| Compound | Symmetry | System | Method | Calculated largest energy gap near the Fermi level [eV] | Calculated HOMO-LUMO gap [eV] |
|---|---|---|---|---|---|
| CdZn$_5$S$_5$Se | Cm | neutral vacant sulfur site (site 1 of 5), 36-atom supercell | DFT (r2SCAN) | 1.940 | 1.940 |